1. AgCuZrTe3 (space group C2/m), hole-type charge carriers: HSE06 with spin–orbit coupling maximum power factor divided by relaxation time at 300 K 3.5 ×10¹⁰ W/(m K² s), maximum power factor divided by relaxation time at 600 K 12 ×10¹⁰ W/(m K² s), maximum power factor divided by relaxation time at 900 K 24 ×10¹⁰ W/(m K² s)
2. wurtz-stannite Ag2CdGeS4, n-type conduction: HSE06 with spin–orbit coupling maximum power factor divided by relaxation time at 300 K 1.7 ×10¹⁰ W/(m K² s), maximum power factor divided by relaxation time at 600 K 4.8 ×10¹⁰ W/(m K² s), maximum power factor divided by relaxation time at 900 K 8.4 ×10¹⁰ W/(m K² s)
3. YPdAs (space group Pnma), holes: HSE06 with spin–orbit coupling maximum power factor divided by relaxation time at 300 K 6.3 ×10¹⁰ W/(m K² s), maximum power factor divided by relaxation time at 600 K 6.2 ×10¹⁰ W/(m K² s), maximum power factor divided by relaxation time at 900 K 7.3 ×10¹⁰ W/(m K² s)
4. ordered Ga0.5Al0.5Sb0.5As0.5 (space group R3m), n-type conduction: HSE06 with spin–orbit coupling maximum power factor divided by relaxation time at 300 K 0.80 ×10¹⁰ W/(m K² s), maximum power factor divided by relaxation time at 600 K 2.8 ×10¹⁰ W/(m K² s), maximum power factor divided by relaxation time at 900 K 6.3 ×10¹⁰ W/(m K² s)
5. AgHg2InTe4 (space group I-42m), holes: r²SCAN with spin–orbit coupling (remark: The undoped crystal's own electrons and holes change the coefficient by 10 μV/K or more up to 10¹⁹ per cm³ at 300 K, up to 10¹⁹ at 600 K and up to 10²⁰ at 900 K, and the second set's often at heavier doping and lower temperature too. Those values, of which some even have their sign reversed, hang on the gap, and on giving electrons and holes the same relaxation time. r2SCAN usually makes a gap too narrow. HSE06 gives these bands a gap of 0.25 eV) maximum power factor divided by relaxation time at 300 K 4.3 ×10¹⁰ W/(m K² s), maximum power factor divided by relaxation time at 600 K 14 ×10¹⁰ W/(m K² s), maximum power factor divided by relaxation time at 900 K 30 ×10¹⁰ W/(m K² s)
6. NbSbF10 (space group P-1), electrons: r²SCAN with spin–orbit coupling (remark: The electrons are so heavy that they may hop rather than move in bands, which the calculation assumes) maximum power factor divided by relaxation time at 300 K 2.2 ×10¹⁰ W/(m K² s), maximum power factor divided by relaxation time at 600 K 1.3 ×10¹⁰ W/(m K² s), maximum power factor divided by relaxation time at 900 K 0.93 ×10¹⁰ W/(m K² s)
7. Ba3Si4P6 (space group P2_1/m), n-type conduction: HSE06 with spin–orbit coupling maximum power factor divided by relaxation time at 300 K 5.9 ×10¹⁰ W/(m K² s), maximum power factor divided by relaxation time at 600 K 17 ×10¹⁰ W/(m K² s), maximum power factor divided by relaxation time at 900 K 29 ×10¹⁰ W/(m K² s)
8. ordered Ba0.5Sr0.5O2 (space group C2/m), n-type conduction: HSE06 with spin–orbit coupling peak thermoelectric power factor per relaxation time at 300 K for a thermopower magnitude of 100 μV/K or more 5.5 ×10¹⁰ W/(m K² s)
9. monoclinic GaAlO3 (space group C2/m), holes: r²SCAN with spin–orbit coupling maximum power factor divided by relaxation time at 300 K 18 ×10¹⁰ W/(m K² s), maximum power factor divided by relaxation time at 600 K 34 ×10¹⁰ W/(m K² s), maximum power factor divided by relaxation time at 900 K 39 ×10¹⁰ W/(m K² s)
10. ZnIr2S4 (space group Fd-3m), n-type conduction: HSE06 with spin–orbit coupling peak thermoelectric power factor per relaxation time at 300 K for a thermopower magnitude of 100 μV/K or more 26 ×10¹⁰ W/(m K² s)
11. CuGa3P2Se2 (space group P-4m2), holes: r²SCAN with spin–orbit coupling (remark: The undoped crystal's own electrons and holes change the coefficient by 10 μV/K or more up to 10¹⁹ per cm³ at 900 K, and the second set's often at heavier doping and lower temperature too. Those values hang on the gap, and on giving electrons and holes the same relaxation time. r2SCAN usually makes a gap too narrow. HSE06 gives these bands a gap of 1.53 eV) maximum power factor divided by relaxation time at 300 K 15 ×10¹⁰ W/(m K² s), maximum power factor divided by relaxation time at 600 K 39 ×10¹⁰ W/(m K² s), maximum power factor divided by relaxation time at 900 K 55 ×10¹⁰ W/(m K² s)
12. Be2PN3 (space group Cmc21), electrons: r²SCAN with spin–orbit coupling peak thermoelectric power factor per relaxation time at 300 K for a thermopower magnitude of 100 μV/K or more 3.3 ×10¹⁰ W/(m K² s)
13. Ba2LaSbO6 (space group R-3), hole-type charge carriers: r²SCAN with spin–orbit coupling maximum power factor divided by relaxation time at 300 K 23 ×10¹⁰ W/(m K² s), maximum power factor divided by relaxation time at 600 K 27 ×10¹⁰ W/(m K² s), maximum power factor divided by relaxation time at 900 K 31 ×10¹⁰ W/(m K² s)
14. SnTe2S6 (space group C2/m), hole-type charge carriers: HSE06 with spin–orbit coupling maximum power factor divided by relaxation time at 300 K 25 ×10¹⁰ W/(m K² s), maximum power factor divided by relaxation time at 600 K 47 ×10¹⁰ W/(m K² s), maximum power factor divided by relaxation time at 900 K 66 ×10¹⁰ W/(m K² s)
15. AgIn2SbTe2 (space group Cmc2_1), hole-type charge carriers: r²SCAN with spin–orbit coupling (remark: The undoped crystal's own electrons and holes change the coefficient by 10 μV/K or more up to 10¹⁸ per cm³ at 300 K, up to 10¹⁹ at 600 K and up to 10²⁰ at 900 K, and the second set's often at heavier doping and lower temperature too. Those values, of which some even have their sign reversed, hang on the gap, and on giving electrons and holes the same relaxation time. r2SCAN usually makes a gap too narrow. HSE06 gives these bands a gap of 0.35 eV) maximum power factor divided by relaxation time at 300 K 6.3 ×10¹⁰ W/(m K² s), maximum power factor divided by relaxation time at 600 K 14 ×10¹⁰ W/(m K² s), maximum power factor divided by relaxation time at 900 K 19 ×10¹⁰ W/(m K² s)
16. KLi6BiO6 (space group R-3m), hole-type charge carriers: r²SCAN with spin–orbit coupling maximum power factor divided by relaxation time at 300 K 41 ×10¹⁰ W/(m K² s), maximum power factor divided by relaxation time at 600 K 64 ×10¹⁰ W/(m K² s), maximum power factor divided by relaxation time at 900 K 71 ×10¹⁰ W/(m K² s)